[HSE06 hybrid DFT] Ag2BeSiTe4 [#121]: net moment per formula unit = 0.00 μB
[r²SCAN+rVV10] Cs2IBr [#123]: net moment per formula unit = 0.00 μB
[r2SCAN meta-GGA] SrAl2H2 [#164]: net moment per formula unit = 0.00 μB
[r2SCAN meta-GGA] Li2HfO3 [C2/c]: net moment per formula unit = 0.00 μB